formula	symmetry	theory	phonon energy below which half of the resistivity at 77 K lies [meV]
orthorhombic Sr5Rh14B10	Fmmm, #69	DFT-PBEsol	17
trigonal BaLa2Te3	P-3m1, #164	DFT (r2SCAN)	8.8
hexagonal DyZn5	P6/mmm, #191	DFT (r2SCAN)	9.4
B2 YbZn	Pm-3m, #221	DFT (r2SCAN)	11
tetragonal Pd4Au3In	I4/mmm, #139	PBEsol+SOC	11
rhombohedral Sc4HfN4	R-3m, #166	DFT (r2SCAN)	24
cubic SrBe13	Fm-3c, #226	DFT (r2SCAN)	20
tetragonal SrCoB	P4/nmm, #129	DFT (r2SCAN)	14